First-principles data

PET-MAD-S 1.6 (machine-learned potential) predicts that TaNbO5 (tantalum niobium oxide) (Cmcm, no. 63) has a unit cell volume (28 atoms) of 525.0 Å³ and a volume per atom of 18.75 Å³.

r2SCAN predicts that Ti2GaGe3 (Amm2) has a unit cell volume (Z = 2) of 190.4 Å³.

PET-OMat-S (machine-learned potential) gives LaZn2Pt3 intermetallic (Cmmm, no. 65) a unit cell volume (12 atoms) of 222.1 Å³.

r2SCAN+rVV10 predicts that Pt3AuSb8 (platinum gold antimonide) (R-3, no. 148) has a unit cell volume (hexagonal axes, Z = 3) of 836.6 Å³.

PET-MAD-S 1.6 (machine-learned potential) gives MnP-type zirconium monotelluride a unit cell volume (8 atoms) of 198.8 Å³ and a volume per atom of 24.85 Å³.

PBEsol gives ordered Sr0.5Ca0.5F2 (P4/mmm, no. 123) a unit cell volume of 87.49 Å³ and a number of atoms in the cell of 6.

r2SCAN+rVV10 gives Y2SeS (R3m, no. 160) a unit cell volume (hexagonal axes) of 269.8 Å³, a number of formula units Z of 3 and a volume per atom of 22.48 Å³.

r2SCAN+rVV10 predicts that Sr2Ag4Sb3As (P-4m2) has a unit cell volume (10 atoms) of 247.6 Å³.

LDA predicts that BiTaS4 (bismuth tantalum sulfide) (P2/m, no. 10) has a unit cell volume of 128.2 Å³, a number of atoms in the cell of 6 and a volume per atom of 21.36 Å³.

PET-OMAD-S (machine-learned potential) predicts that Pt7Cu intermetallic (Fm-3m, no. 225) has a unit cell volume of 466.8 Å³, a number of formula units Z of 4 and a volume per atom of 14.59 Å³.

r2SCAN predicts that BaB2O3F2 (P31m) has a unit cell volume of 87.12 Å³ and a number of formula units Z of 1.

r2SCAN+SOC predicts that HfRhSi (hafnium rhodium silicide) (Pnma, no. 62) has a unit cell volume (12 atoms) of 187.2 Å³ and a volume per atom of 15.60 Å³.

PET-OMAD-S (machine-learned potential) predicts that BaCu2Si (barium copper silicide) (P63/mmc, no. 194) has a unit cell volume of 166.3 Å³, a number of formula units Z of 2 and a volume per atom of 20.79 Å³.

r2SCAN predicts that Ga2HfTe4 (P63/mmc) has a unit cell volume of 449.3 Å³ and a number of formula units Z of 2.

PBEsol predicts that FeCo7 (P-6m2) has a unit cell volume of 83.74 Å³ and a number of atoms in the cell of 8.

r2SCAN predicts that CdMn3FeTaO8 (R3m, no. 160) has a unit cell volume (hexagonal axes, Z = 3) of 510.7 Å³.

PBEsol gives Re7Os intermetallic (P-6m2, no. 187) a unit cell volume (8 atoms) of 115.7 Å³.

LAK gives cubic perovskite caesium calcium chloride (Pm-3m, no. 221) a unit cell volume of 157.2 Å³ and a number of atoms in the cell of 5.

vdW-DF-cx predicts that HfRu3N4 (hafnium ruthenium nitride) (C2/m, no. 12) has a unit cell volume (16 atoms) of 164.1 Å³.

MACE-MPA-0 (machine-learned potential) gives ZnCd2S2Te (Cm) a unit cell volume (Z = 2) of 323.5 Å³.

r2SCAN gives Hf4Ag3PdCu4 intermetallic (Fmm2, no. 42) a unit cell volume (Z = 4) of 790.1 Å³.

PBEsol predicts that CoCdAs (cobalt cadmium arsenide) (P4/nmm, no. 129) has a unit cell volume (Z = 2) of 96.62 Å³ and a volume per atom of 16.10 Å³.

PET-MAD-S 1.6+D3(BJ) (machine-learned potential) gives Hf2TiS3Se3 (Cm) a unit cell volume (Z = 2) of 406.1 Å³ and a volume per atom of 22.56 Å³.

r2SCAN gives Ba2CaB6O12 (R-3, no. 148) a unit cell volume (hexagonal axes, 63 atoms) of 785.0 Å³.

PBEsol predicts that LuCuO2 (P63/mmc) has a unit cell volume (8 atoms) of 114.4 Å³.

r2SCAN gives LiAsTeO6 (P-31c, no. 163) a unit cell volume of 200.9 Å³, a number of formula units Z of 2 and a volume per atom of 11.16 Å³.

CHGNet 0.3.0 (machine-learned potential) predicts that MgCdCo4O6 (magnesium cadmium cobalt oxide) (Cm, no. 8) (remark: not the ground state) has a unit cell volume of 311.2 Å³ and a number of atoms in the cell of 24.

r2SCAN gives Mg3GaN3 (magnesium gallium nitride) (R3m, no. 160) a unit cell volume (hexagonal axes) of 254.3 Å³ and a number of formula units Z of 3.

SCAN+rVV10 gives Nb10Ge7 (niobium germanide) (P-31m, no. 162) a unit cell volume (17 atoms) of 279.0 Å³.

r2SCAN+rVV10 gives AlBAsSb (R3m, no. 160) a unit cell volume (hexagonal axes) of 252.7 Å³, a number of formula units Z of 3 and a volume per atom of 21.06 Å³.

PET-OMat-S (machine-learned potential) predicts that Ta4CN3 (Cmm2) has a unit cell volume (Z = 2) of 177.2 Å³.

MACE-MPA-0 (machine-learned potential) predicts that TaNb5N6 (P3m1) has a unit cell volume (Z = 1) of 154.8 Å³.